First-principles data

compound	symmetry	functional	remark	excess enthalpy over a mechanical mixture of R-3 SrBiO₃ and R-3 SrSbO₃ [meV atom⁻¹]
Sr2BiSbO6	R-3	HSE06	doubtful: the cell and its end members may not have kept one structure	-147.1